crystal  symmetry  functional  remark  result
MnFe  P4/mmm  DFT (r2SCAN)  -  site magnetic moment (max.) 3.50 Bohr magnetons; spontaneous magnetization 1.15 T; magnitude of the spin polarisation P at the Fermi energy 29 %; magnetic energy difference ΔE = E_other − E_FM (lowest-energy other order) -117 meV per magnetic atom
albite (NaAlSi3O8)  -  DFT (r2SCAN)  -  electron density-of-states effective mass 0.49 m_0; N_c at room temperature 8.7e+18 per cm³; CB1–CB2 separation 2.94 eV; hole effective mass 6.5 m_0; m_dh* 8.1 m_0; effective density of states in the valence band at room temperature 5.8e+20 per cm³
TiSi2(111) [Fddd] on NbN(100) [Fm-3m]  -  r2SCAN+rVV10  -  work per unit area to separate the interface into two free surfaces 1.66 J m-2; shortest distance across the interface 1.85 angstrom; contact potential across the interface 1.44 eV
FeMoS4Cl  P4/nmm  r2SCAN+rVV10  without LO-TO splitting  top zone-centre optical mode 480 cm-1
Mg3AuAl3Si2  P-62m  DFT (r2SCAN)  -  incompressibility 89 GPa
TiW3B4  Pmm2  DFT (r2SCAN)  -  plasma energy ħω_p 5.33 eV; rms band velocity at the Fermi level 5.69 ×10⁵ m/s; ρλ 10.9 ×10⁻¹⁶ Ω m²; lowest plasma frequency ω_p 4.69 eV; largest principal plasma frequency 5.87 eV; ρ_0λ along the best axis 9.47 ×10⁻¹⁶ Ω m²
CsZnPuSe3  Cmcm  r2SCAN+rVV10  -  magnitude of m_s(Pu) with SOC 4.66 Bohr magnetons; total spin magnetic moment with spin-orbit coupling 4.86 μB per formula unit
LiRhTiO4  Imma  DFT (r2SCAN)  -  E_f -2.27 eV/atom
C15H6F4INO  P21  r2SCAN+rVV10  -  C 2p orbital occupancy per atom 2.5; normalized first moment of the occupied C 2p projected density of states about the VBM -5.17 eV; H 1s orbital occupancy per atom 0.7; normalized first moment of the occupied H 1s projected density of states about the VBM -5.75 eV; O 2p orbital occupancy per atom 4.1; normalized first moment of the occupied O 2p projected density of states about the VBM -5.49 eV
NaLiCoS2  Cm  mBEEF  -  maximum atom-resolved spin moment 2.400 Bohr magnetons
Rb2AgCrCl6  Fm-3m  r2SCAN+U+rVV10 shifted to the HSE06 gap  -  n(0) 1.94; ion-clamped dielectric constant 3.77; index of refraction at 589 nm 2.05; Abbe number 8.6; energy at which direct absorption first reaches 1 per micrometre 2.96 eV; computed absorption onset relative to the band gap 0.00 eV
scheelite-type strontium tungsten oxide  -  r2SCANh  -  magnetic moment per atom 0.00 μ_B/atom